{"compound": "Rb3SBr", "space_group": "Pnma", "method": "r2SCAN+rVV10 shifted to the HSE06 gap", "long-wavelength limit of the optical refractive index n∞": 1.74, "clamped-ion dielectric permittivity ε(∞)": 3.04, "real refractive index (589 nm)": 1.81, "long-wavelength refractive-index anisotropy": 0.021, "optical birefringence at 589 nm": 0.032, "direct absorption onset at α = 1 μm⁻¹ [eV]": 2.93}
{"compound": "LiTlFe2Cl8", "space_group": "C2/m", "method": "r2SCAN+U+rVV10 shifted to the HSE06 gap", "long-wavelength limit of the optical refractive index n∞": 1.86, "clamped-ion dielectric permittivity ε(∞)": 3.47, "real refractive index (589 nm)": 1.94, "long-wavelength refractive-index anisotropy": 0.052, "optical birefringence at 589 nm": 0.058, "reciprocal dispersive power": 12}
{"compound": "C34H28CoN4O10", "space_group": "P-1", "method": "r2SCAN+rVV10 shifted to the HSE06 gap", "long-wavelength limit of the optical refractive index n∞": 1.82, "clamped-ion dielectric permittivity ε(∞)": 3.31, "real refractive index (589 nm)": 1.91, "long-wavelength refractive-index anisotropy": 0.447, "optical birefringence at 589 nm": 0.562, "direct absorption onset at α = 1 μm⁻¹ [eV]": 2.30}
{"compound": "Ba2AgCo3F12", "space_group": "C2/m", "method": "r2SCAN+U shifted to the HSE06 gap", "long-wavelength limit of the optical refractive index n∞": 1.60, "clamped-ion dielectric permittivity ε(∞)": 2.57, "real refractive index (589 nm)": 1.64, "long-wavelength refractive-index anisotropy": 0.054, "optical birefringence at 589 nm": 0.081, "direct absorption onset at α = 1 μm⁻¹ [eV]": 2.56}
{"compound": "Cs4PmAc3S8", "space_group": "R-3m", "method": "r2SCAN+rVV10 shifted to the HSE06 gap", "long-wavelength limit of the optical refractive index n∞": 2.10, "clamped-ion dielectric permittivity ε(∞)": 4.40, "real refractive index (589 nm)": 2.19, "long-wavelength refractive-index anisotropy": 0.067, "optical birefringence at 589 nm": 0.084, "reciprocal dispersive power": 16}
{"compound": "Ba6Sn2N", "space_group": "P21/c", "method": "r2SCAN shifted to the HSE06 gap", "long-wavelength limit of the optical refractive index n∞": 4.01, "clamped-ion dielectric permittivity ε(∞)": 16.1, "real refractive index (589 nm)": 2.90, "long-wavelength refractive-index anisotropy": 0.050, "optical birefringence at 589 nm": 0.150, "direct absorption onset at α = 1 μm⁻¹ [eV]": 0.51}
{"compound": "C9H6FNO2", "space_group": "P21/c", "method": "r2SCAN+rVV10 shifted to the HSE06 gap", "long-wavelength limit of the optical refractive index n∞": 1.83, "clamped-ion dielectric permittivity ε(∞)": 3.35, "real refractive index (589 nm)": 1.90, "long-wavelength refractive-index anisotropy": 0.352, "optical birefringence at 589 nm": 0.405, "reciprocal dispersive power": 16}
{"compound": "Cs3TbTm2Te6", "space_group": "C2/m", "method": "r2SCAN+rVV10 shifted to the HSE06 gap", "long-wavelength limit of the optical refractive index n∞": 2.47, "clamped-ion dielectric permittivity ε(∞)": 6.10, "real refractive index (589 nm)": 2.74, "long-wavelength refractive-index anisotropy": 0.103, "optical birefringence at 589 nm": 0.189, "direct absorption onset at α = 1 μm⁻¹ [eV]": 2.85}
{"compound": "NaCa2RhO4", "space_group": "Cmmm", "method": "r2SCAN shifted to the HSE06 gap", "long-wavelength limit of the optical refractive index n∞": 2.06, "clamped-ion dielectric permittivity ε(∞)": 4.26, "real refractive index (589 nm)": 2.14, "long-wavelength refractive-index anisotropy": 0.151, "optical birefringence at 589 nm": 0.184, "direct absorption onset at α = 1 μm⁻¹ [eV]": 3.25}
{"compound": "cesium metaphosphate", "space_group": "Pnma", "method": "r2SCAN shifted to the HSE06 gap", "long-wavelength limit of the optical refractive index n∞": 1.54, "clamped-ion dielectric permittivity ε(∞)": 2.38, "real refractive index (589 nm)": 1.55, "long-wavelength refractive-index anisotropy": 0.026, "optical birefringence at 589 nm": 0.028, "reciprocal dispersive power": 75}
{"compound": "Ca2MgBi2", "space_group": "Ibam", "method": "r2SCAN shifted to the HSE06 gap with spin–orbit coupling", "long-wavelength limit of the optical refractive index n∞": 3.32, "clamped-ion dielectric permittivity ε(∞)": 11.0, "real refractive index (589 nm)": 4.22, "long-wavelength refractive-index anisotropy": 0.103, "optical birefringence at 589 nm": 0.389, "direct absorption onset at α = 1 μm⁻¹ [eV]": 1.18}
{"compound": "Ba3(PO4)2", "space_group": "R-3m", "method": "r2SCAN shifted to the HSE06 gap", "long-wavelength limit of the optical refractive index n∞": 1.74, "clamped-ion dielectric permittivity ε(∞)": 3.04, "real refractive index (589 nm)": 1.76, "long-wavelength refractive-index anisotropy": 0.004, "optical birefringence at 589 nm": 0.004, "reciprocal dispersive power": 66, "measured": "refractive index 1.514 (at 589 nm, least principal value)"}